MgPdO3 [R-3], interstitial H by the study of a defect in HSE06 (with r²SCAN+rVV10's lattice and size correction) → HSE06 donor level of Hi below the conduction band minimum 1.63 eV, HSE06-calculated depth ΔE of the deepest defect level from the closer of Ec and Ev 1.63 eV, HSE06 defect formation energy of interstitial hydrogen in the +1 charge state (Fermi level at the VBM, H₂ gas reservoir) -1.46 eV
Ca3 O7 Sn2 [Cmc2₁], hydrogen interstitial (Hᵢ) by the study of a defect in HSE06 (on r²SCAN's structures) → HSE06 donor level of Hi below the conduction band minimum 0.14 eV, acceptor transition level of the defect above the valence band maximum (HSE06) 4.31 eV, HSE06-calculated depth ΔE of the deepest defect level from the closer of Ec and Ev 0.14 eV